{"compound": "Sc5GaN6", "space_group": "C2/m", "method": "HSE06", "calculated band gap [eV]": 1.49}
{"compound": "Y₄RuIr₃", "space_group": "P4/mmm", "method": "r2SCAN", "mean Bader basin volume (Y) [Å³]": 13.8, "mean Bader basin volume (Ru) [Å³]": 24.5, "mean Bader basin volume (Ir) [Å³]": 26.3}